Computed values

| formula | symmetry | theory | ratio of absorption cross-section to particle volume for a small sphere suspended in water at wavelengths of 400 to 700 nm [μm²/μm³] | ratio of absorption cross-section to particle volume for a small sphere suspended in water at wavelengths of 700 to 1350 nm [μm²/μm³] |
|---|---|---|---|---|
| AuInGa4 | C2/m | r²SCAN | 5.9 | 1.5 |